DFT results

Compound & Space group & System & Functional & Cubic forces at classical thermal displacements percent of harmonic & Four phonon percent of heat carrying phonons scattering & Tunnelling percent of conductivity \\
\hline
Sr3Zn2P4 & #12 & at 600 kelvin & r2SCAN & 29 & 10 & 11 \\
YCuSe2 & #156 & at 300 kelvin & r2SCAN & 22 & 10 & 4 \\
CrSbTe & #198 & at 600 kelvin & r2SCAN & 24 & 13 & 2 \\
CuCrO2 & R-3m & at 300 K & r2SCAN+U & 16 & 18 & 0.00 \\
Sm3MnGaS7 & P63 & at 300 K & r2SCAN & 18 & 4 & 12 \\
Cu2PO4 & #2 & at 300 kelvin & r2SCAN & 15 & 24 & 32 \\
Tl2GeO3 & #36 & at 300 kelvin & r2SCAN+rVV10 & 18 & 19 & 15 \\
NaGeO(AsO4) & #15 & at 600 kelvin & r2SCAN & 21 & 13 & 23 \\
CdSc2S4 thiospinel & - & at 600 kelvin & r2SCAN & 27 & 14 & 11 \\
calcite lutetium borate & #167 & at 600 kelvin & r2SCAN & 20 & 10 & 8 \\
FeAs4 & #12 & at 300 kelvin & r2SCAN & 13 & 5 & 0.00 \\
CsGdP4O12 & P21/c & at 600 K & r2SCAN & 19 & 28 & 57 \\